DFT results

## palmierite-type Ba3Nb2O8
r2SCAN, of the electrons alone, at long wavelengths results
refractive index: 1.886
birefringence: 0.030

## cubic lanthanum dihydride, +3% biaxial strain in the (001) plane
LDA results
density of states within about 0.2 eV of the Fermi level: 0.326 states/eV per atom
mean Fermi velocity: 4.971 10⁵ m/s
energy relative to the unstrained cell: 6.081 meV/atom
mean in-plane stress, positive in tension: 2.416 GPa

## LiSiBO4 (space group C2221)
r2SCAN results
density: 2.75 g/cm³
cohesive energy: 6.15 eV/atom

## NaMg3InS5 (space group C2/m)
r2SCAN results
net moment: 0.00 μB/atom

## TaVGe (space group P3m1)
rev-vdW-DF2 results
density of states within about 0.2 eV of the Fermi level: 0.659 states/eV per atom
mean Fermi velocity: 3.206 10⁵ m/s

## La3ScAl2H18 (space group P-3)
r2SCAN results
density: 3.74 g/cm³

## gray arsenic (space group R-3m)
LDA results
remark: doubtful: it includes the strain energy of another functional's geometry
energy relative to the Cmce structure: -55.89 meV/atom

## cubic indium(III) phosphide (space group F-43m), +2.4% uniaxial strain along [111]
GFN1-xTB (tight binding) results
energy relative to the unstrained cell: 4.093 meV/atom
uniaxial stress, positive in tension: 2.109 GPa